Simulation summary

Formula; Symmetry; Functional; Remark; Bulk modulus B [GPa]
CrPd3Au; C2/c; MACE-MPA-0 (machine-learned potential); not the ground state; 145
La3Ag11; Immm; r2SCAN+rVV10; -; 82
YMnAl; Imma; r²SCAN; -; 70
Ca2Cu3O5; Cmmm; r²SCAN; -; 128